Crystal & Space group & Case & Functional & Remark & Highest optical phonon frequency at Γ [cm⁻¹] \\
\hline
Sr2PdTiO6 & I4/m, tetragonal & - & r²SCAN & has imaginary modes; without LO-TO splitting & 785 \\
GeSn9 & R3m, rhombohedral & - & GFN1-xTB (tight binding) & without LO-TO splitting & 226 \\
Be3Mn4Si3O12Se & P-43n, cubic & - & r2SCAN+U & without LO-TO splitting & 1018 \\
RuIn3 & P4_2/mnm, tetragonal & +2.4% shear strain between [001] and [110] & PET-MAD-S 1.6 (machine-learned potential) & without LO-TO splitting & 244 \\
magnesium hafnate (MgHfO3) & Cmcm, orthorhombic & - & r²SCAN & has imaginary modes; without LO-TO splitting & 815 \\
InAsS4 & I-4, tetragonal & - & PET-OMat-S (machine-learned potential) & without LO-TO splitting & 391 \\
BiRhTe & P213 & - & r²SCAN & without LO-TO splitting & 197 \\
CaPtLi2 & P4/mmm, tetragonal & on the lattice of CaPtAu2 & r²SCAN & without LO-TO splitting & 425 \\
YSc3Al4Sn4 & Cm, monoclinic & - & PBEsol & without LO-TO splitting & 287 \\
Al2Cu2S2TeSe & Cm, monoclinic & on the lattice of Sc2Cu2S2TeSe & MACE-MPA-0 (machine-learned potential) & without LO-TO splitting & 363 \\
Sn3Ge4C & P3m1, trigonal & at 6 GPa & SevenNet-0 (machine-learned potential) & doubtful: it relaxed to a cell whose proportions differ from the given one's by over 8%; without LO-TO splitting & 541 \\
Ti3Sn & Pm-3m, cubic & +1.6% biaxial strain in the (001) plane, other dimensions held & r²SCAN & without LO-TO splitting & 245 \\
Cu2HgGeTe2SSe & Cm, monoclinic & +2.4% uniaxial strain along [001] & PBEsol & without LO-TO splitting & 294 \\
TiTaNi2Al4 & Pmm2, orthorhombic & - & PET-OMat-S (machine-learned potential) & without LO-TO splitting & 359 \\
SmLa2O4Cl & P4/mmm & - & r²SCAN & without LO-TO splitting & 540 \\
Ba3CaS4 & P4/mmm, tetragonal & - & r²SCAN & without LO-TO splitting & 285 \\
VIr2Zn & P4/mmm, tetragonal & -1% biaxial strain in the (001) plane & HSE06 & without LO-TO splitting & 308 \\
MgHfCo2 & Fm-3m, cubic & - & PET-OMat-S (machine-learned potential) & without LO-TO splitting & 314 \\
YCuMnGe2 & I-4m2, tetragonal & +1.5% uniaxial strain along [110] & r²SCAN & without LO-TO splitting & 259 \\
V5Ge & Cmmm, orthorhombic & at 5 GPa & PBEsol & without LO-TO splitting & 343 \\
TiNbGe & I4/mmm & - & r²SCAN & without LO-TO splitting & 309 \\
LaSc3S4 & Pm-3m, cubic & -0.75% biaxial strain in the (001) plane & r²SCAN & without LO-TO splitting & 391 \\
Ge3SeTe2 & P3m1, trigonal & +1.2% biaxial strain in the (0001) plane & LDA & without LO-TO splitting & 185 \\
BaCuPd2F8 & P-1, triclinic & - & r²SCAN & without LO-TO splitting & 545 \\
C12H12CrO6 & R3, rhombohedral & at 1 GPa & HSE06+D3(BJ) & without LO-TO splitting & 3375 \\
VPt3 & Pm-3m, cubic & +2% uniaxial strain along [111], other dimensions held & PBEsol & without LO-TO splitting & 183 \\
NaSmCoTaO6 & Pmn2_1, orthorhombic & - & r²SCAN & without LO-TO splitting & 933 \\
RuGa2 & Fddd & at 1.5 GPa & HSE06 & without LO-TO splitting & 300 \\
ScZr3O & Pm-3m & - & SOGGA11 & without LO-TO splitting & 399 \\
CaTiVO5 & C2/c, monoclinic & - & r2SCAN+U & without LO-TO splitting & 867 \\
Ba3(AsO4)2 & R-3m & - & r²SCAN & without LO-TO splitting & 836 \\
V2P4S13 & P-1, triclinic & - & r2SCAN+rVV10 & without LO-TO splitting & 647 \\